Calculated properties

r2SCAN gives CaPb(BO3)2 in R-3 a cell volume (hexagonal axes) of 349.8 Å³, a number of atoms in the cell of 30 and a volume per atom of 11.66 Å³.